Computed values

MnP-type cobalt monophosphide by SevenNet-0 (machine-learned potential) -> unit-cell volume 91.96 Å³, number of formula units Z 4
Cs8Mg4SbAs3I4 [P1] by PET-OMAD-S (machine-learned potential) -> cell volume 855.3 Å³, number of formula units Z 1, volume per atom 42.77 Å³
CmTiMoO6 [Pna21] by r²SCAN+U -> unit cell volume (36 atoms) 435.6 Å³, volume per atom 12.10 Å³
PbOsCl6 [C2/c] by r²SCAN+rVV10 -> volume of the unit cell 790.1 Å³, number of atoms in the cell 32
CoCr2TiSe6 [R3] by PBEsol -> unit cell volume (hexagonal axes) 543.9 Å³, number of formula units Z 3, volume per atom 18.13 Å³
Sc6MgAl [P4/mmm] by r2SCAN -> unit cell volume (8 atoms) 185.0 Å³
HgZn3Se2Te2 [Pmm2] by PBEsol -> unit cell volume (8 atoms) 212.3 Å³
TaMoCo5Pt [P1] by PET-OMat-S (machine-learned potential) -> unit cell volume 299.1 Å³, number of atoms in the cell 24